DFT results

- Mg2VNi3Bi3 (Cc, no. 9): r2SCAN average V spin magnetic moment within the atomic sphere 1.60 μ_B
- CrSnIrO6 (P42nm, no. 102): r2SCAN average Cr spin magnetic moment within the atomic sphere 2.23 μ_B